TiVAl6 [P4/mmm]; DFT-PBE; E_f: -0.34 eV per atom
N4NbZr3 [No. 123]; DFT-PBEsol; E_f: -1.73 eV per atom
S3Sr [No. 113]; r²SCAN+rVV10; E_f: -1.23 eV per atom
AgCl6CrCs2 [No. 166]; DFT (r2SCAN); E_f: -1.72 eV per atom
Au2NbSe2 [No. 6], nonmagnetic calculation; DFT (r2SCAN); E_f: -0.47 eV per atom
RbGeCl3 [R3c]; r²SCAN+rVV10; E_f: -1.54 eV per atom
RbNiFeCl6 [P312]; DFT (r2SCAN); E_f: -1.36 eV per atom
Heusler InPd2Y; DFT (r2SCAN); E_f: -0.87 eV per atom
MnO4P [No. 62]; r²SCAN+U+rVV10; E_f: -2.31 eV per atom
C3Nb2Zr [No. 164]; DFT (r2SCAN); E_f: -0.84 eV per atom
B2Rh3Y [No. 191]; r²SCAN+rVV10; E_f: -0.77 eV per atom
BaCrF4Hg [No. 119]; r²SCAN+U; E_f: -2.82 eV per atom
MgNiSi [No. 62]; DFT (r2SCAN); E_f: -0.43 eV per atom
AuBa4Ni [No. 26]; DFT-PBEsol; E_f: -0.21 eV per atom
OsPTi [No. 189]; r²SCAN+rVV10; E_f: -0.92 eV per atom
HfLaN2 [No. 129]; DFT (r2SCAN); E_f: -1.66 eV per atom
RbPbBr3 [Pnma]; r²SCAN+rVV10; E_f: -1.46 eV per atom
La2LiNbO6 [No. 148]; DFT (r2SCAN); E_f: -3.30 eV per atom
Pd3Tl [No. 221]; DFT-PBE; E_f: -0.17 eV per atom
Cl3OW [No. 71]; r²SCAN+rVV10; E_f: -1.48 eV per atom [observed: Cl3OW (phase not stated): formation enthalpy = -694.1 kJ/mol, or -1.439 eV/atom (single crystal)]
P4ThY3 [No. 12]; DFT (r2SCAN); E_f: -1.85 eV per atom
B6Y [No. 221]; DFT-PBEsol; E_f: -0.40 eV per atom
HfMnSb [Pnma]; DFT (r2SCAN); E_f: -0.37 eV per atom
GaInO3 [No. 161]; PW91 (remark: doubtful: it includes the strain energy of another functional's geometry); E_f: -1.69 eV per atom
Li2Co3F8 [P4332]; r²SCAN+U; E_f: -2.58 eV per atom
beta-SiZr [No. 63]; DFT (r2SCAN); E_f: -0.98 eV per atom [observed: SiZr (FeB type, Pnma): formation enthalpy = -37 kcal/mol (298 K)]
AlIr2Nb [No. 123]; DFT (LDA); E_f: -0.79 eV per atom
AgCu2Ni [No. 139]; DFT-PBE; E_f: 0.12 eV per atom
Rb4Mn3F11 [Cmmm]; r²SCAN+U; E_f: -3.00 eV per atom
SnCu2Sb [P-6m2]; DFT-PBEsol; E_f: -0.04 eV per atom
As2K2Sn [No. 72]; DFT (r2SCAN); E_f: -0.54 eV per atom
antiperovskite BiCa3N; vdW-DF-cx; E_f: -1.31 eV per atom